| compound | space group | case | functional | remark | result |
|---|---|---|---|---|---|
| La₂CaO₄ | #227 | - | DFT-r2SCAN | - | electron density of states mass 1.5 m_e; effective density of conduction states at 300 K 4.4e+19 per cm³; distance to the next conduction band 0.00 eV; hole mass 4.6 m_e; hole density of states mass 10 m_e; effective density of valence states at 300 K 8.3e+20 per cm³ |
| Rh2O3(II)-type indium oxide | - | uniaxially strained by +0.75% along [010] | r2SCAN+D4 | - | static dielectric constant 13.4 |
| AlGa₂Sb₃ | #119 | - | r2SCAN + SOC | The undoped crystal's own electrons and holes change the coefficient by 10 μV/K or more up to 10¹⁹ per cm³ at 900 K, and the second set's often at heavier doping and lower temperature too. Those values hang on the gap, and on giving electrons and holes the same relaxation time. r2SCAN usually makes a gap too narrow. HSE06 gives these bands a gap of 0.96 eV | undoped conductivity over relaxation time (a, 600 K) 0.0086 ×10¹⁸ per Ω m s; undoped conductivity over relaxation time (a, 900 K) 0.16 ×10¹⁸ per Ω m s; undoped conductivity over relaxation time (c, 600 K) 0.0070 ×10¹⁸ per Ω m s; undoped conductivity over relaxation time (c, 900 K) 0.13 ×10¹⁸ per Ω m s |
| Zn(OH)₂·H₂O | #159 | - | DFT-HSE06 | - | calculated band gap 5.08 eV |
| Mo₂W₈NbTa | #2 | - | SevenNet-l3i5 (machine-learned potential) | - | formation energy -0.07 eV per atom |
| Sc₂La₂Ge₂C | #139 | - | DFT-HSE06 | - | calculated band gap 0.00 eV |
| C₆H₃KN₂O₄ | #9 | - | r2SCAN+rVV10 | - | field gradient Vzz (K) -3.01 ×10²¹ V/m²; field gradient's asymmetry (K) 0.47; quadrupole coupling size (K) 4.39 MHz; highest NQR line (K) 2.27 MHz |
| GaZnRh₄Sc₂ | #123 | - | r2SCAN+rVV10 | - | calculated band gap 0.00 eV |
| Zr₂SrO₅ | #65 | - | DFT-r2SCAN | - | net magnetic moment 0.00 μB per atom |
| Nb₀.₇₅Mo₀.₂₅Se₂ | #194 | random solid solution | r2SCAN+rVV10 | - | mean nearest neighbour distances (Mo–Se) 2.56 Å; mean nearest neighbour distances (Nb–Se) 2.60 Å |
| zircon-type ZrSiO₄ | - | with r2SCAN cell and atomic positions | LC-ωPBE | - | calculated least direct gap 12.65 eV |
| amorphous La2O3 | - | Sb on La's site, mean over sites | DFT-HSE06 | this method failed its lab check; a learned potential made the glass | transition level above valence band (+2/+1) 3.29 eV; transition level below conduction band (+2/+1) 1.47 eV; transition level above valence band (+1/0) 1.48 eV; transition level below conduction band (+1/0) 3.27 eV; transition level above valence band (0/-1) 3.97 eV; transition level below conduction band (0/-1) 0.78 eV |
| GaLa₅Se₈ | #82 | - | r2SCAN+rVV10 shifted to the HSE06 gap | - | calculated onset above band gap 0.67 eV; onset of direct absorption at 10 per μm 2.84 eV; direct absorption at 589 nm 0.00 per μm; efficiency of an ideal solar cell 0.5 μm thick by direct absorption 11.4 % |
| TaCuSr₂O₆ | #225 | - | DFT-r2SCAN | - | net magnetic moment 0.00 μB per atom |
| SrHe₂TiF₆ | #225 | - | SevenNet-l3i5 (machine-learned potential) | - | lowest optical phonon at the zone centre (negative if imaginary) -171.1 cm⁻¹ |
| Pd(AsF6)2 | P-1 | electrons | HSE06 + SOC | The electrons are so heavy that they may hop rather than move in bands, which the calculation assumes | Seebeck coefficient at 600 K (doping 1e+18 per cm³) -787 μV/K; Seebeck coefficient at 600 K (doping 1e+19 per cm³) -588 μV/K; Seebeck coefficient at 600 K (doping 1e+20 per cm³) -389 μV/K; Seebeck coefficient at 600 K (doping 1e+21 per cm³) -185 μV/K |
| Ca3Ga3Ge3O14 | P321 | (10-10) surface, ending in O over Ca | DFT-r2SCAN | - | outer atoms move out from slab middle (O) -0.12 Å |
| C₁₄H₁₄Cl₂N₄Zn | #4 | point defect V_Cl, 2a site (0.08, 0.18, 0.37), in equilibrium with the host's decomposition products | r2SCAN+rVV10 with HSE06 band edges | - | formation energy with Fermi level at valence band top (charge +1) -1.67 eV; formation energy with Fermi level at valence band top (charge 0) 1.64 eV; formation energy with Fermi level at valence band top (charge -1) 5.76 eV |
| Ir₈MnY₃ | #160 | - | DFT-r2SCAN | - | states at Fermi level with spin-orbit coupling 0.83 per eV per atom; cohesive energy with spin-orbit coupling 6.24 eV/atom |
| Ta₂Ca₂BaO₈ | #160 | - | DFT-HSE06 | - | mean electron effective mass 0.45 electron masses |
| Pt₂Si(100)/CaMg₂Sb₂(0001) stack, coincidence cell 2 | - | - | r2SCAN+rVV10 | this method failed a lab check: work of separation | work of separation 1.69 J/m² |
| cubic Ba2BiTaO6 | Fm-3m | electrons | r2SCAN + SOC | - | Seebeck coefficient at 300 K (doping 1e+18 per cm³) -541 μV/K; Seebeck coefficient at 300 K (doping 1e+19 per cm³) -344 μV/K; Seebeck coefficient at 300 K (doping 1e+20 per cm³) -163 μV/K; Seebeck coefficient at 300 K (doping 1e+21 per cm³) -55 μV/K |
| Zn₂SrO₃ | #71 | - | DFT (LDA) | - | formation energy -2.18 eV per atom |
| CuKBr₂ | #63 | - | r2SCAN+rVV10 | - | field gradient Vzz (K) 0.50 ×10²¹ V/m²; field gradient's asymmetry (K) 0.16; quadrupole coupling size (K) 0.724 MHz; highest NQR line (K) 0.363 MHz; field gradient Vzz (Cu) -1.65 ×10²¹ V/m²; field gradient's asymmetry (Cu) 0.70 |